Calculated properties

monoclinic AlNbO4
functional: r²SCAN
mean vibrational wavenumber of the Al sublattice: 393 cm⁻¹
mean vibrational wavenumber of the Nb sublattice: 280 cm⁻¹
mean vibrational wavenumber of the O sublattice: 477 cm⁻¹

Sr3Fe2O5Br2 in I4/mmm
functional: r2SCAN+U+rVV10
mean vibrational wavenumber of the Sr sublattice: 132 cm⁻¹
mean vibrational wavenumber of the Fe sublattice: 263 cm⁻¹
mean vibrational wavenumber of the O sublattice: 378 cm⁻¹
mean vibrational wavenumber of the Br sublattice: 109 cm⁻¹

MnH2CPO6 in C2/m
functional: r2SCAN+U
mean vibrational wavenumber of the Mn sublattice: 182 cm⁻¹
mean vibrational wavenumber of the H sublattice: 1596 cm⁻¹
mean vibrational wavenumber of the C sublattice: 976 cm⁻¹
mean vibrational wavenumber of the P sublattice: 635 cm⁻¹
mean vibrational wavenumber of the O sublattice: 505 cm⁻¹

ErCuS2 in Pnma
functional: r²SCAN
mean vibrational wavenumber of the Er sublattice: 104 cm⁻¹
mean vibrational wavenumber of the Cu sublattice: 103 cm⁻¹
mean vibrational wavenumber of the S sublattice: 251 cm⁻¹